DFT results

With AMSET without the carriers' screening of phonons (r²SCAN's bands fitted to HSE06's, with spin-orbit coupling), we obtain for MgHg2S3 (Imm2) (temperature: 600, bands: hse06, carriers: electrons, doping: 19) an AMSET-calculated electron mobility μ_e at 600 K of 61 cm2/V·s, an AMSET-calculated n-type mobility at 600 K along the axis with the second-highest mobility of 58 cm2/V·s, a relative contribution of polar optical phonons to electron scattering in the pure crystal at 600 K of 96 %, a polar optical phonon scattering rate of electrons in the pure crystal at 600 K of 154.4 per ps, an electron mobility at n = 10¹⁹ cm⁻³ and 600 K (AMSET) of 54 cm2/V·s and an AMSET n-type conductivity at 600 K for n = 10¹⁹ cm⁻³ of 86 S/cm.